Computed values

Compound  Space group  Functional  Result
Ge3N4  P31c  DFT-PBEsol  volume of the conventional unit cell (Z = 4) 348.3 Å³; volume per atom 12.44 Å³
CaMnSb2  P4/nmm, tetragonal  DFT-r2SCAN  volume of the conventional unit cell (8 atoms) 209.0 Å³
CuAlSiTe4  I-4, tetragonal  DFT-PBEsol  cell volume V (14 atoms) 400.6 Å³
Sc2ZrCo5B2  P4/mbm, tetragonal  DFT-r2SCAN  volume of the unit cell (20 atoms) 241.8 Å³
Si2BON3  P61, hexagonal  DFT-r2SCAN  unit cell volume (42 atoms) 415.8 Å³; volume per atom 9.900 Å³
Hg3N2  R-3m, rhombohedral  r2SCAN+D4  unit cell volume (hexagonal axes) 330.6 Å³; number of formula units Z 3; volume per atom 22.04 Å³
InAl5P3N3  P3m1, trigonal  vdW-DF-cx  unit cell volume (Z = 1) 195.5 Å³
VSbP  C2/m, monoclinic  r2SCAN+rVV10  unit cell volume 212.0 Å³; number of atoms in the cell 12